[r²SCAN+rVV10] aleksite (PbBi2Te2S2): conventional cell volume (hexagonal axes) = 635.5 Å³, number of atoms in the cell = 21
[PET-MAD-S 1.6 (machine-learned potential)] cubic Nb3Sn: conventional cell volume = 150.2 Å³, number of formula units Z = 2
[r²SCAN+rVV10] Li2Cr2O7 in Pnma: conventional cell volume (Z = 4) = 761.2 Å³
[DFT (r2SCAN)] Pr4NiSb4 in No. 215: conventional cell volume (9 atoms) = 271.9 Å³
[DFT (LDA)] SnZnTe2 in P4/mmm: conventional cell volume = 98.36 Å³, number of formula units Z = 1
[DFT (r2SCAN)] BaHoAgTe3 in No. 63: conventional cell volume (24 atoms) = 780.7 Å³, volume per atom = 32.53 Å³
[PET-MAD-S 1.6 (machine-learned potential)] InGa5AsP5 in No. 156: conventional cell volume = 257.9 Å³, number of formula units Z = 1
[DFT (r2SCAN)] Ni6Ir2Si in C2/m: conventional cell volume = 207.4 Å³, number of formula units Z = 2
[hybrid DFT (HSE06)] Hf2SnO5 in No. 15: conventional cell volume = 863.4 Å³, number of atoms in the cell = 64
[DFT (r2SCAN)] BaCa2Mg in No. 139: conventional cell volume (Z = 4) = 680.5 Å³, volume per atom = 42.53 Å³
[DFT (PBEsol)] AlTaO4 in No. 65: conventional cell volume = 124.2 Å³, number of atoms in the cell = 12
[DFT (PBEsol)] Be3AlC2 in No. 194: conventional cell volume = 197.8 Å³, number of atoms in the cell = 24
[DFT (r2SCAN)] Cs3Bi2V3O12 in R3c: conventional cell volume (hexagonal axes) = 2510 Å³, number of formula units Z = 6
[PBE+D3] MgS in No. 186: conventional cell volume = 184.0 Å³, number of formula units Z = 4, volume per atom = 23.00 Å³
[DFT (PBEsol)] B19 AuCd: conventional cell volume (4 atoms) = 72.94 Å³
[PBE+D3(BJ)] W3VSSe7 in No. 156: conventional cell volume (12 atoms) = 232.4 Å³